YLu7N4Bi4 (space group I-42m) by DFT (r2SCAN) => unit cell volume (Z = 2) 708.7 Å³
Ir9Ru4Mn3 (space group R-3m) by DFT (r2SCAN) => unit cell volume (hexagonal axes, 48 atoms) 667.2 Å³
GaInN2 (space group P-4m2) by GFN1-xTB (tight binding) => unit cell volume 59.32 Å³, number of atoms in the cell 4
cubic Ag2O by DFT-PBE => cell volume V 112.1 Å³, number of formula units Z 2
IrOTe (space group P3m1) by rev-vdW-DF2 => cell volume V (Z = 1) 50.73 Å³
TiHf2N (space group P6_3/mmc) by MACE-MPA-0 (machine-learned potential) => volume of the unit cell 130.6 Å³, number of atoms in the cell 8
HgSbO2I (space group P2_1/m) by rVV10 => cell volume V 235.9 Å³, number of atoms in the cell 10, volume per atom 23.59 Å³
C4H3O2N2I (space group P2_1) by r²SCAN+rVV10 => unit-cell volume (24 atoms) 297.1 Å³
rock-salt NaF by hybrid DFT (HSE06) => cell volume V (Z = 4) 99.68 Å³
Y2LuScO6 (space group P-6m2) by r²SCAN+D3(BJ)-ATM => cell volume 139.9 Å³, number of formula units Z 1
KCu2Te2 (space group I4/mmm) by DFT (r2SCAN) => conventional cell volume (Z = 2) 258.1 Å³
Co2MoB4 (space group Immm) by DFT (LDA) => volume of the unit cell (Z = 2) 110.7 Å³, volume per atom 7.909 Å³